Calculated properties

crystal & space group & system & theory & remark & result \\
\hline
CdCuDy & P$\bar{6}$2m & - & r2SCAN & - & plasma frequency ω$_p$ 4.3 eV; rms electron speed at E$_F$ 0.53 ×10⁶ m/s; ħω_ln 10 meV; Allen–Dynes root-mean-square phonon frequency ω$_2$ 12 meV; λ⟨(ħω)²⟩ 48 meV²; energy below which phonons contribute 50% of the EPC constant λ 10 meV \\
disilver telluride (Ag$_2$Te) & P2$_1$2$_1$2$_1$ & holes & r2SCAN+SOC & The undoped crystal's own electrons and holes change the coefficient by 10 μV/K or more up to 10²⁰ per cm³ at 300 K, up to 10²⁰ at 600 K and up to 10²⁰ at 900 K, and the second set's often at heavier doping and lower temperature too. Those values, of which some even have their sign reversed, hang on the overlap, and on giving electrons and holes the same relaxation time. r2SCAN can close a real gap. HSE06 gives these bands no gap & S (300 K, doping 1e+18 cm⁻³) 2 μV K⁻¹; S (300 K, doping 1e+19 cm⁻³) 8 μV K⁻¹; S (300 K, doping 1e+20 cm⁻³) 34 μV K⁻¹; S (300 K, doping 1e+21 cm⁻³) 34 μV K⁻¹ \\
C8H14Cl5InN6O3 & P-1 & - & r2SCAN+rVV10 & - & ΔE$_{hull}$ 85 meV atom⁻¹; cohesive energy of the solid 4.40 eV per atom; crystal density 2.14 g cm⁻³ \\
In$_2$Pt$_3$ & P6$_3$/mmc & Ta-on-In substitution (site 2 of 3), 1/16 substitution & HSE06 & - & average DOS within approximately ±0.4 eV of the Fermi level 0.205 states/eV per atom \\
Pd$_4$Pt$_4$Sn & I4/mmm & - & r2SCAN & - & bulk modulus B$_0$ 215 GPa \\
PbSb$_4$SnZn$_2$ & I$\bar{4}$ & under an applied pressure of 6 GPa & r2SCAN+SOC & - & cell volume per atom 29.0 Å^3/atom \\
LaPd$_6$Sb$_4$ & P$\bar{6}$m2 & - & r2SCAN & - & elastic shear modulus 31 GPa; Young's modulus (Y) 85 GPa \\
AlBa$_2$MnN$_3$ & P2$_1$ & - & r2SCAN & - & crystal density 5.11 g cm⁻³; E$_{compound}$ − E$_{competing}$ phases 179 meV atom⁻¹; cohesive energy of the solid 4.45 eV per atom \\
AgAu$_8$PdSr$_2$ & P$\bar{6}$m2 & 2/2 SL & MS-B86bl & doubtful: it includes the strain energy of another functional's geometry & heat of formation -0.48 eV per atom \\
GeO$_3$Sn & R$\bar{3}$ & - & r2SCAN+rVV10 & - & average net Bader charge per Sn atom 1.41 e; average net Bader charge per Ge atom 2.55 e; average net Bader charge per O atom -1.32 e \\
Na$_2$NpO$_6$Rb$_3$ & C2/m & - & r2SCAN+SOC & - & hole-band spin splitting 0.00 meV; coefficient α of the SOC-induced valence-band spin splitting 0.00 eV Å; spin-orbit-induced spin splitting in the conduction band 0.00 meV; spin-splitting coefficient α$_{CB}$ 0.00 eV Å \\
antifluorite dilithium telluride & - & holes & HSE06+SOC & - & S (900 K, doping 1e+18 cm⁻³) 667 μV K⁻¹; S (900 K, doping 1e+19 cm⁻³) 469 μV K⁻¹; S (900 K, doping 1e+20 cm⁻³) 276 μV K⁻¹; S (900 K, doping 1e+21 cm⁻³) 118 μV K⁻¹ \\